Simulation summary

At the r2SCAN level, TlBiOF$_{2}$ (space group P4/nmm) shows a unit cell volume of 173.5 Å³ and a number of formula units Z of 2.

At the MACE-MPA-0 (machine-learned potential) level, BaSnO$_{2}$S (space group P4/mmm) shows a unit cell volume of 92.78 Å³ and a number of atoms in the cell of 5.

At the r2SCAN+rVV10 level, K$_{3}$Cu$_{4}$Se$_{4}$ (space group Amm2) shows a unit cell volume (Z = 2) of 502.5 Å³.

At the HSE12 level, Y$_{2}$AsN (space group P4/mmm) shows a unit cell volume of 79.32 Å³ and a number of formula units Z of 1.

At the r2SCAN+rVV10 level, HoZnPO (space group R-3m) shows a unit cell volume (hexagonal axes, Z = 6) of 383.5 Å³.

At the MACE-MPA-0 (machine-learned potential) level, MoW$_{3}$Cr$_{2}$Pd$_{2}$N$_{2}$ (space group Fmmm) shows a unit cell volume of 524.7 Å³ and a number of formula units Z of 4.

At the r2SCAN+D3(BJ)-ATM level, SrZnCl$_{4}$ (space group I4$_{1}$/a) shows a unit cell volume of 600.9 Å³ and a number of formula units Z of 4.

At the PBEsol level, TiTa$_{2}$VO$_{8}$ (space group P2/m) shows a unit cell volume (Z = 1) of 132.2 Å³.

At the r2SCAN level, LuNiGa$_{4}$ (space group Cmcm) shows a unit cell volume (Z = 4) of 391.2 Å³.

At the PBEsol level, Pb5As (space group R32) shows a unit cell volume (hexagonal axes) of 500.8 Å³ and a number of atoms in the cell of 18.

At the MACE-MPA-0 (machine-learned potential) level, TiC (space group P6$_{3}$/mmc) shows a unit cell volume (Z = 2) of 48.40 Å³.

According to SCAN, InGa2AlP4 (space group I-4) has a unit cell volume of 345.8 Å³ and a number of atoms in the cell of 16.

At the PBEsol+D3(BJ) level, LiAuP2 (space group Cm) (remark: doubtful: this method may have relaxed the cell to another structure than the given one) shows a unit cell volume of 129.2 Å³ and a number of atoms in the cell of 8.

At the vdW-DF-cx+U level, ZrMoWO$_{8}$ (space group P3m1) shows a unit cell volume of 178.9 Å³ and a number of atoms in the cell of 11.

At the HSE06 level, ScPtC$_{2}$ (space group P4/nmm) shows a unit cell volume of 97.74 Å³ and a number of atoms in the cell of 8.

At the r2SCAN level, BaEuTi$_{2}$O$_{5}$ (space group I4mm) shows a unit cell volume of 487.7 Å³, a number of formula units Z of 4 and a volume per atom of 13.55 Å³.

According to r2SCAN+rVV10, C$_{10}$H$_{10}$O$_{6}$ (space group P-1) has a unit cell volume of 449.3 Å³ and a number of formula units Z of 2.

At the r2SCAN level, TiVInC (space group P63mc) shows a unit cell volume of 112.8 Å³, a number of atoms in the cell of 8 and a volume per atom of 14.10 Å³.

According to r2SCAN, Cs$_{2}$Li$_{2}$SSe (space group P4mm) has a unit cell volume of 165.4 Å³, a number of formula units Z of 1 and a volume per atom of 27.56 Å³.

At the SevenNet-l3i5 (machine-learned potential) level, NiMn (space group R-3m) shows a unit cell volume (hexagonal axes, Z = 3) of 65.20 Å³.

At the r2SCAN level, VMo7PdAu3 (space group P2/m) shows a unit cell volume of 380.2 Å³ and a number of atoms in the cell of 24.

At the PBE level, MgZnO$_{2}$ (space group P3m1) shows a unit cell volume of 147.2 Å³ and a number of formula units Z of 3.

According to PBEsol, L12 NbCo$_{3}$ has a unit cell volume of 46.18 Å³ and a number of formula units Z of 1.

According to r2SCAN, ZrGa$_{2}$ (space group P4/nmm) has a unit cell volume of 106.6 Å³ and a number of atoms in the cell of 6.